DFT results

Compound, Symmetry, Case, measured, Theory, Remark, Result
Pb2NbO8Se2Cl, "P21, No. 4", "Cl-on-O antisite defect, 2a position (0.33, 0.51, 0.76), optimal growth conditions for forming this defect", -, r2SCAN with HSE06 band edges, -, formation energy with Fermi level at valence band top (charge -1) 4.42 eV
VZn2O4, "Imma, No. 74", -, VZn2O4 (Fd-3m): density 5200 kg/m³, DFT (r2SCAN), -, density 5.53 g/cm³; energy above competing phases 25 meV/atom; cohesive energy 4.75 eV/atom
SnIn12Mg6, "R-3m, No. 166", -, -, DFT (r2SCAN), -, unscreened plasma energy of free electrons 5.15 eV; least unscreened plasma energy over polarisations 4.91 eV; lowest plasmon 11.28 eV; plasmonic quality −ε1/ε2 at 633 nm 1.5; sunlight absorbed by an opaque piece 16 %; daylight through a 10 nm film 14 %
GaB2N2P, "I-4m2, No. 119", "(001) biaxial strain, ε = +2.4%", -, DFT (PBEsol), -, strain normal to the (001) plane -1.586 %
HfSi6C2Ge5, "R3m, No. 160", -, -, DFT (PBEsol), -, energy of formation 0.18 eV/atom
Be2ZnSe3, "Cc, No. 9", "Al substituting for Zn, at the chemical potential limit most favorable to the defect", -, r2SCAN with HSE06 band edges, -, formation energy with Fermi level in mid gap 0.26 eV
Sc3YSe6, "P21/m, No. 11", native Se interstitial, -, r2SCAN with HSE06 band edges, further charges may be stable, zero phonon line (electron capture at charge +2) 0.79 eV; relaxation energy (electron capture at charge +2) 0.36 eV; mean phonon energy (electron capture at charge +2) 17 meV; lower bound on the Huang Rhys factor (electron capture at charge +2) 21.1; classical barrier to nonradiative capture (electron capture at charge +2) 0.12 eV; emission peak if radiative (electron capture at charge +2) 0.42 eV
F-43m InAs(110) on I4/mmm Ba2SnO4(001), -, -, -, r2SCAN+rVV10, -, work of separation 0.481 J/m²; shortest distance across 2.18 Å; interface dipole 2.45 eV
amorphous Ge29Sn27In23Zn21 oxide, -, -, -, r2SCAN+rVV10, a learned potential made the glass, mean Born charge (Ge) 3.48 e; mean Born charge (In) 3.30 e; mean Born charge (O) -1.99 e; mean Born charge (Sn) 4.01 e; mean Born charge (Zn) 2.22 e
Xe (110) (Fm-3m) on top of YNiSb (110) (F-43m), -, -, -, r2SCAN+rVV10, -, work of separation 0.274 J/m²; shortest distance across 3.35 Å; interface dipole -0.950 eV
GdS2, P21/c, -, -, hybrid DFT (HSE06), -, free path beyond which half of the heat is carried at 300 K by the Boltzmann equation in HSE06 19.2 nm; share of the heat-carrying phonons' scattering that is by four-phonon collisions at 300 K by the Boltzmann equation in HSE06 5.3 %
CdNi4Hf, "F-43m, No. 216", -, -, PBEsol+DMFT, -, largest lasting moment of a d shell in the paramagnet 0.081 μB; largest instantaneous moment of a d shell 1.004 μB; mass enhancement of the quasiparticles 1.422
Zr2Hf2S7Se, Cm, -, -, DFT (PBEsol), -, energy of formation -1.55 eV/atom
Cu2CaO4, "I41/amd, No. 141", -, -, DFT (r2SCAN), -, mean Bader basin volume (Ca) 13.4 Å³; mean Bader basin volume (Cu) 10.0 Å³; mean Bader basin volume (O) 14.5 Å³
Zr3TaV8, R3m, -, -, DFT (r2SCAN), -, mean Bader charge (Zr) 1.04 e; mean Bader charge (Ta) -0.10 e; mean Bader charge (V) -0.38 e
CuAu-ordered Ga0.5Al0.5As, "P-4m2, No. 115", Ga vacancy defect, -, hybrid DFT (HSE06), further charges may be stable, zero phonon line (electron capture at charge -1) 1.03 eV; relaxation energy (electron capture at charge -1) 0.20 eV; mean phonon energy (electron capture at charge -1) 26 meV; emission peak if radiative (electron capture at charge -1) 0.83 eV
Np2CrK2S6, "C2/m, No. 12", -, -, r2SCAN+rVV10, -, electron density of states mass 5.0 m_e; effective density of conduction states at 300 K 2.8e+20 per cm³; distance to the next conduction band of its spin 0.10 eV; distance to the conduction bottom of the other spin 0.81 eV; hole mass 4.6 m_e; hole density of states mass 5.1 m_e
Ir2Ni3Sr, "Cmcm, No. 63", -, -, DFT (r2SCAN), -, resistivity times mean free path along worst axis 34.5 ×10⁻¹⁶ Ω m²; spin polarisation of current 32 %
spinel MgEr2Se4, -, Er vacancy defect, -, r2SCAN+rVV10 with HSE06 band edges, further charges may be stable, zero phonon line (electron capture at charge -2) 0.80 eV; relaxation energy (electron capture at charge -2) 0.49 eV; mean phonon energy (electron capture at charge -2) 21 meV; lower bound on the Huang Rhys factor (electron capture at charge -2) 23.4; classical barrier to nonradiative capture (electron capture at charge -2) 0.05 eV
ZrTaC, Pmmn, -, -, DFT (r2SCAN), -, unscreened plasma energy of free electrons 3.93 eV; least unscreened plasma energy over polarisations 2.46 eV; lowest plasmon 18.84 eV; sunlight absorbed by an opaque piece 46 %; daylight through a 10 nm film 25 %; width of hyperbolic range 0.00 eV
MgAg2Cu, -, "(100) film, about 10 Å thick ({110} on the underlying tetragonal axes), with Pd for the outermost Ag", -, HSE12s+SOC, -, theoretical band gap 0.00 eV
bixbyite indium oxide, "Ia-3, No. 206", Zr substituting for In complexed with C substituting for O, -, hybrid DFT (HSE06), C_O–Zr_In(+7) may not be converged, metastable transition level above valence band (+7/+6) 1.26 eV; metastable transition level below conduction band (+7/+6) 1.34 eV
K2Co(SO4)2·6H2O Tutton's salt, -, -, -, r2SCAN+U shifted to the HSE06 gap, -, onset of direct absorption at 1 per μm 6.16 eV; theoretical onset above band gap 1.03 eV; onset of direct absorption at 10 per μm 8.69 eV; direct absorption at 589 nm 0.00 per μm; efficiency of an ideal solar cell 0.5 μm thick by direct absorption 0.0 %
OsFe2BiO8, "Cmmm, No. 65", -, -, r2SCAN+U, -, states at the Fermi level 0.14 per eV per atom
Ir5NiY6, "Cmmm, No. 65", -, -, DFT (r2SCAN), -, magnetisation 0.038 T; spin polarisation at Fermi level 24 %
Ti (0001) (P63/mmc) on top of CaI2 (0001) (P-3m1), -, -, -, r2SCAN+rVV10, this method failed a lab check: work of separation, work of separation 0.568 J/m²
D019 Ir3Mo, -, +3% axial strain in the [1-100] direction, -, r2SCAN-L, -, "density of states within about 0.2 eV of the Fermi level 0.673 states/eV per atom; energy relative to the unstrained cell 18.15 meV/atom; uniaxial stress, positive in tension 13.22 GPa"
doubly ordered perovskite WNiYNaO6, -, -, -, hybrid DFT (HSE06), -, sizes of the largest moments within atomic spheres (Ni) 1.72 μB
Sr3AlSb3, Cmce, Sb on Al's site, -, r2SCAN+rVV10 with HSE06 band edges, -, transition level above valence band (-1/-2) 1.02 eV; transition level below conduction band (-1/-2) 0.01 eV
wurtzite beryllium oxide, -, Be vacancy defect complexed with Li substituting for Be, -, hybrid DFT (HSE06), Li_Be–v_Be(+2) can rearrange into a lower defect; the host may rearrange around Li_Be–v_Be(+2); Li_Be–v_Be(+1) can rearrange into a lower defect; Li_Be–v_Be can rearrange into a lower defect, transition level above valence band (+2/+1) 0.07 eV; transition level below conduction band (+2/+1) 9.51 eV
InSbS3, "C2/m, No. 12", "(100) biaxial strain, ε = +1%", -, HSE06+D3(BJ), -, lowest optical phonon at the zone centre (negative if imaginary) -36.91 cm⁻¹
LaRhC2, Amm2, -, -, DFT (r2SCAN), -, field gradient Vzz (La) -6.00 ×10²¹ V/m²; field gradient's asymmetry (La) 0.61; quadrupole coupling size (La) 29.9 MHz; highest NQR line (La) 6.15 MHz; field gradient Vzz (Rh) 23.0 ×10²¹ V/m²; field gradient's asymmetry (Rh) 0.04